Calculated properties

WPt2Ge3 [Pmc2_1, No. 26]; DFT (r2SCAN); states at the Fermi level per eV per atom of its element (W 5d): 0.42; states at the Fermi level per eV per atom of its element (Pt 5d): 0.14; states at the Fermi level per eV per atom of its element (Ge 4s): 0.030; states at the Fermi level per eV per atom of its element (Ge 4p): 0.11
C7H8S [P2_1, No. 4]; HSE06+D3; mean electron effective mass: 1.41 m_e
C8H2Cl4O4 [C2/m, No. 12], at 6 GPa; HSE06+D3; longest distance from Cl to its first shell of neighbours: 1.685 Å; change in volume: -23.85 %
Al4SiO8 [C2/m], N on O's site, site 4i at 0.36 0 0.54; r²SCAN with HSE06 band edges; zero phonon line (electron capture at charge 0): 4.57 eV; relaxation energy (electron capture at charge 0): 1.67 eV; mean phonon energy (electron capture at charge 0): 78 meV; lower bound on the Huang Rhys factor (electron capture at charge 0): 21.6; emission peak if radiative (electron capture at charge 0): 2.90 eV
ScAg8Zn4 [I4/mmm, No. 139]; DFT (r2SCAN); states at the Fermi level: 0.40 per eV per atom
(1-12) CaLaFeWO6 surface [P1, No. 1]; r²SCAN+U+rVV10; surface energy: 1.4 J/m2
filled skutterudite PrRu4P12; DFT (r2SCAN); elastic constant (C11): 319 GPa; elastic constant (C12): 102 GPa; elastic constant (C44): 113 GPa
europous iodide [Pnma, No. 62]; r²SCAN+rVV10; site moments (Eu): 6.94 μB
SnO2Se2Cl8 [C2/c]; hybrid DFT (HSE06); calculated band gap: 4.0 eV
MnPt2Te6 [C2/m, No. 12]; r²SCAN+rVV10; magnetisation: 0.16 T; spin polarisation at Fermi level: 63 %
SrRhGeN [P4/nmm, No. 129]; DFT (r2SCAN); calculated band gap: 0.0 eV
MgCoBO4 [Pnma, No. 62], vacant O site, site 4c at 0.05 0.25 0.74; hybrid DFT (HSE06) (remark: further charges may be stable); transition level above valence band (+1/0): 2.62 eV; transition level below conduction band (+1/0): 1.79 eV